{"compound": "rhombohedral CaSb", "space_group": "R3m, no. 160", "method": "PBEsol", "unit cell volume (hexagonal axes) [Å³]": 381.9, "number of atoms in the cell": 12}
{"compound": "PdCu3Be4", "space_group": "I4/mmm", "method": "revTPSS", "unit cell volume [Å³]": 158.6, "number of atoms in the cell": 16, "volume per atom [Å³]": 9.910}